First-principles data

1. Sr2ZrTiO6 (I4/m): rigid-ion Morse (force field) cell volume V 262.0 Å³, number of formula units Z 2
2. Cu₃Ti (Fm3̄m): PET-OMat-S (machine-learned potential) volume of the unit cell 207.4 Å³, number of atoms in the cell 16, volume per atom 12.96 Å³
3. CsPb3O6 (Cm): r2SCAN unit cell volume (20 atoms) 444.4 Å³, volume per atom 22.22 Å³
4. IrPtSi2 (Pmn21): PBE unit-cell volume 119.3 Å³, number of atoms in the cell 8
5. SrZn₂ (P6₃/mmc): r2SCAN unit-cell volume (12 atoms) 266.8 Å³, volume per atom 22.23 Å³
6. Ba₃S₂ (Fddd): r²SCAN+rVV10 volume of the unit cell (Z = 16) 3143 Å³, volume per atom 39.29 Å³
7. HfZrC₂ (P4/mmm): TPSS cell volume V 51.09 Å³, number of formula units Z 1, volume per atom 12.77 Å³
8. Mg₃LuSc₂N₃O₃ (C2/m): r2SCAN volume of the unit cell (Z = 2) 264.0 Å³
9. Se2S (C2): HSE06+D3 unit cell volume 175.3 Å³, number of formula units Z 2
10. vacancy-ordered double perovskite Rb2PdCl6 (Fm-3m): PET-OMAD-S (machine-learned potential) cell volume (Z = 4) 959.4 Å³
11. Sr2CaNi9 (R3m): PBEsol cell volume V (hexagonal axes) 526.4 Å³, number of atoms in the cell 36
12. Zr₆CSb (R3̄): PBEsol unit cell volume (hexagonal axes) 486.0 Å³, number of atoms in the cell 24
13. Hg₂Zn₂Se₃Te (P4̄m2): LDA unit cell volume 207.9 Å³, number of atoms in the cell 8, volume per atom 25.99 Å³
14. CaLa₂Ga (P4mm): PBEsol unit cell volume 121.0 Å³, number of atoms in the cell 4
15. CaSbNO₂ (Ima2): PBEsol cell volume V 249.5 Å³, number of atoms in the cell 20
16. Cr₃MoO₁₂ (I4mm): LDA unit-cell volume 405.3 Å³, number of formula units Z 2, volume per atom 12.66 Å³
17. Au₂HgSiSTe₂Se (Cm): PBEsol volume of the unit cell 419.8 Å³, number of formula units Z 2, volume per atom 26.24 Å³
18. Pt2ZrIn (P63/mmc): r2SCAN unit cell volume (Z = 2) 149.8 Å³, volume per atom 18.73 Å³
19. LaAuGe (P63mc): r2SCAN unit cell volume 143.5 Å³, number of formula units Z 2
20. K₃VO₂(SO₄)₂ (P2₁): r2SCAN volume of the unit cell 516.8 Å³, number of formula units Z 2
21. YRhGe₃ (I4mm): HSE06 unit cell volume (Z = 2) 187.4 Å³
22. Rh₂Co₅ (R3̄m): r2SCAN conventional cell volume (hexagonal axes, 21 atoms) 250.9 Å³
23. CsInC₄ (P6/mmm): r2SCAN cell volume 258.5 Å³, number of formula units Z 2
24. CdHgAsBr (Pmma): HSE06+D3 unit cell volume 505.2 Å³, number of atoms in the cell 16
25. cubic SrZrO₃: revPBE volume of the unit cell 73.50 Å³, number of formula units Z 1, volume per atom 14.70 Å³
26. LaNi₃Zn₂ (P6/mmm): r2SCAN unit cell volume (Z = 3) 274.3 Å³, volume per atom 15.24 Å³
27. InGaAlP₃ (P3m1): LDA volume of the unit cell 129.2 Å³, number of formula units Z 1
28. Tl₂AlGaSe₄ (I4̄2m): HSE06 volume of the conventional unit cell 428.6 Å³, number of atoms in the cell 16
29. In₂Ga₂AsPSb₂ (Cm): PBEsol unit cell volume 442.0 Å³, number of atoms in the cell 16, volume per atom 27.62 Å³
30. Ni9Mo2O16 (C2/m): r²SCAN+U volume of the conventional unit cell 587.5 Å³, number of formula units Z 2, volume per atom 10.88 Å³
31. La₃CoAl₃Si₂ (P6̄2m): MS1 volume of the conventional unit cell 191.9 Å³, number of atoms in the cell 9, volume per atom 21.33 Å³
32. cubic KMnF₃: HSEsol volume of the unit cell (5 atoms) 71.70 Å³